First-principles data

formula & symmetry & functional & result \\
\hline
Cs2ScF5 & P4/mmm & r2SCAN meta-GGA & hole mass (in the ab plane) 27 m_e; hole mass (along c) 9.7 m_e \\
TlCoMnCl6 & P1 & r2SCAN+U+rVV10 & hole mass (at 20° from c) 0.76 m_e; hole mass (at 9° from b) 1.2 m_e; hole mass (at 18° from the normal to the bc plane) 1.5 m_e \\
C14H17ClN2O3 & P-1 & r2SCAN+rVV10 & hole mass (at 4° from c) 3.1 m_e; hole mass (at 7° from a) 28 m_e \\
calcium selenate (CaSeO4) & Cmcm & r2SCAN meta-GGA & hole mass (along a) 1.9 m_e; hole mass (along b) 4.5 m_e; hole mass (along c) 9.8 m_e \\
Ba3ErNp2O9 & Cm & r2SCAN meta-GGA & hole mass (along a) 26 m_e; hole mass (along b) 27 m_e \\
FeIn3Ti2O10 & P2_1 & r2SCAN+U & hole mass (at 7° from the normal to the bc plane) 2.8 m_e; hole mass (at 7° from c) 4.0 m_e; hole mass (along b) 16 m_e \\
Cs2Cu(SeO4)2·4H2O & P2_1/c & r2SCAN meta-GGA & hole mass (along b) 11 m_e; hole mass (along a) 21 m_e \\
FeZr(PO4)3 & Pna2_1 & r2SCAN+U & hole mass (along a) 18 m_e \\
K5ReO6 & C2/m & r2SCAN meta-GGA & hole mass (at 10° from the normal to the bc plane) 8.3 m_e; hole mass (at 10° from c) 9.1 m_e; hole mass (along b) 24 m_e \\
BaMgBiF & P4/nmm & r2SCAN+rVV10 & hole mass (in the ab plane) 0.36 m_e \\
Gd2PbAt2 & P-3m1 & r2SCAN+rVV10 & hole mass (in the ab plane) 0.60 m_e; hole mass (along c) 8.7 m_e \\
Cs2CdP2O7 & Pnma & r2SCAN meta-GGA & hole mass (along b) 2.4 m_e; hole mass (along c) 43 m_e; hole mass (along a) 49 m_e \\